[r2SCAN] AuAsP2O8 (space group #12): hole effective mass along b = 4.7 m0, hole effective mass at 3° from [101] = 7.9 m0
[r2SCAN+rVV10] K2La2PaS6 (space group #12): effective density of states in the valence band at 300 K = 8.2e+20 cm⁻³, valence-band separation E_v1 − E_v2 within the VBM spin channel = 2.24 eV, energy distance to the opposite-spin VBM = 2.29 eV